Simulation summary

YNiC [P42/mmc] by derived from the RPA on formation and cohesion (on r2SCAN's orbitals) -> −ΔHf per unit mass (RPA) 0.845 kJ/g